Crystal & Space group & Theory & Result \\
\hline
alpha-copper indium diselenide & - & DFT-PBE & unit cell volume 407.6 Å³; number of formula units Z 4 \\
MoPtSeTe$_{3}$ & P3m1 & rev-vdW-DF2 & volume of the unit cell 146.0 Å³; number of formula units Z 1 \\
Sr$_{3}$PbS & Pm$\bar{3}$m & MACE-MPA-0+D3(BJ) (machine-learned potential) & volume of the unit cell 177.1 Å³; number of formula units Z 1; volume per atom 35.42 Å³ \\
PCl$_{7}$ & P$\bar{4}$2$_{1}$m & r²SCAN+D4 & conventional cell volume (Z = 2) 476.3 Å³; volume per atom 29.77 Å³ \\
Sc5Sb4Se & I4/m & hybrid DFT (HSE06) & unit-cell volume 484.5 Å³; number of formula units Z 2 \\
Nb7Pt & P4/mmm & r²SCAN+SOC & cell volume 140.6 Å³; number of formula units Z 1; volume per atom 17.58 Å³ \\
MgZn$_{2}$CdTe$_{2}$Se$_{2}$ & Pm & DFT (r2SCAN) & volume of the unit cell 225.3 Å³; number of atoms in the cell 8 \\
lanthanum tantalate & P2/c & DFT-PBEsol & unit cell volume 162.6 Å³; number of atoms in the cell 12 \\
Y2ThH9 & Immm & DFT (r2SCAN) & volume of the conventional unit cell 221.3 Å³; number of formula units Z 2 \\
NbNi$_{4}$Al & F$\bar{4}$3m & DFT (r2SCAN) & unit cell volume 292.3 Å³; number of atoms in the cell 24 \\
MnFe2Co4Pd2 & P3m1 & PET-OMat-S (machine-learned potential) & unit cell volume (Z = 1) 111.8 Å³ \\
Cu$_{3}$Sn & Pm$\bar{3}$m & vdW-DF2 & unit cell volume 65.77 Å³; number of atoms in the cell 4 \\